Calculated properties

- tetragonal SrCaHfIrO₆ (space group I4̄, no. 82): PBEsol cell volume V (Z = 2) 248.9 Å³